Calculations on NbW₂Mo₄ in I4mm with PET-OMAD-S (machine-learned potential) yield a lowest optical phonon frequency at Γ (imaginary shown as negative) of 78.71 1/cm. With r2SCAN+rVV10, we obtain for Hf2Pt2Se7Te in P3m1 (at 4 GPa) a lowest optical phonon frequency at Γ (imaginary shown as negative) of 25.65 1/cm. Calculations on YRuAl₂ in Cmcm (on the lattice of YCoAl2) with PBEsol yield a lowest optical phonon frequency at Γ (imaginary shown as negative) of 79.73 1/cm. Calculations on Sr₄ZrPb₃O₁₂ in P-1 (-1.6% biaxial strain in the (010) plane) with PBEsol yield a lowest optical phonon frequency at Γ (imaginary shown as negative) of 71.99 1/cm, an ε_∞ (isotropic average) of 5.617 and a zero-frequency electronic refractive index (directional average) of 2.370. Calculations on BaAg2SiSe4 in I-42m (+1.5% biaxial strain in the (001) plane, other dimensions held) with HSE06 yield a lowest optical phonon frequency at Γ (imaginary shown as negative) of 14.82 1/cm. Calculations on CuAlSn₂O₆ in R3 (at 4 GPa) with rigid-ion Morse (force field) yield a lowest optical phonon frequency at Γ (imaginary shown as negative) of 92.99 1/cm. Calculations on Ca₂MgTe₂S in Immm with PBEsol yield a lowest optical phonon frequency at Γ (imaginary shown as negative) of -148.5 1/cm, an ε_∞ (isotropic average) of 6.675 and a zero-frequency electronic refractive index (directional average) of 2.584. With SevenNet-0 (machine-learned potential), we obtain for Cu₈AgAu in P2/m a lowest optical phonon frequency at Γ (imaginary shown as negative) of 43.11 1/cm. Calculations on cubic perovskite BaMoO₃ (+3.6% biaxial strain in the (001) plane, other dimensions held) with r2SCAN yield a lowest optical phonon frequency at Γ (imaginary shown as negative) of 119.9 1/cm. Calculations on In₄P₃Sb in Amm2 (+0.75% biaxial strain in the (100) plane) with PET-MAD-S 1.6 (machine-learned potential) yield a lowest optical phonon frequency at Γ (imaginary shown as negative) of 39.88 1/cm. Calculations on Hg4ZnSe2Te3 in R3m (-3% biaxial strain in the (11-20) plane) with PBEsol (remark: doubtful: differences from other cells or methods may come from unequal k-meshes, smearings or other settings) yield a lowest optical phonon frequency at Γ (imaginary shown as negative) of 14.46 1/cm. With PBEsol, we obtain for ScInSe2 in Amm2 (on the lattice of PrInSe2) a lowest optical phonon frequency at Γ (imaginary shown as negative) of -36.44 1/cm. Calculations on Y₃Li₂Ag in P4/mmm with HSE06 yield a lowest optical phonon frequency at Γ (imaginary shown as negative) of 66.14 1/cm. Calculations on InAl₃PSb₃ in R3m (-3% uniaxial strain along [11-20], other dimensions held) with PBEsol yield a lowest optical phonon frequency at Γ (imaginary shown as negative) of 36.84 1/cm. With PBEsol, we obtain for InB₄NP₄ in R3m (on the lattice of InB4NAs4) a lowest optical phonon frequency at Γ (imaginary shown as negative) of 84.06 1/cm. Calculations on AsOF in Pna2₁ (+1% uniaxial strain along [001]) with rVV10 (remark: doubtful: it relaxed to a cell whose proportions differ from the given one's by over 8%) yield a lowest optical phonon frequency at Γ (imaginary shown as negative) of 55.11 1/cm. Calculations on Y2S2Te in P-3m1 with MACE-MPA-0 (machine-learned potential) yield a lowest optical phonon frequency at Γ (imaginary shown as negative) of 78.31 1/cm. Calculations on CsCl₂ in C2/m with HSE06 yield a lowest optical phonon frequency at Γ (imaginary shown as negative) of 22.40 1/cm. Calculations on Sc₂AgAl in P4/mmm (on the lattice of Sc2CuAl) with PBEsol yield a lowest optical phonon frequency at Γ (imaginary shown as negative) of 137.1 1/cm. Calculations on HfNb₂Sn in P2₁/m with PET-OMat-S (machine-learned potential) yield a lowest optical phonon frequency at Γ (imaginary shown as negative) of 50.07 1/cm. With r2SCAN, we obtain for Zr₄C₅ in I4/m a lowest optical phonon frequency at Γ (imaginary shown as negative) of 168.8 1/cm. With PBEsol, we obtain for V₂Pd in Fd-3m a lowest optical phonon frequency at Γ (imaginary shown as negative) of 126.9 1/cm. With HSE06, we obtain for CuScCl₄ in I-4 a lowest optical phonon frequency at Γ (imaginary shown as negative) of 47.75 1/cm. Calculations on CaBi₂HfO₆ in R3 (-3.6% biaxial strain in the (0001) plane, other dimensions held) with MACE-MPA-0 (machine-learned potential) yield a lowest optical phonon frequency at Γ (imaginary shown as negative) of 92.57 1/cm.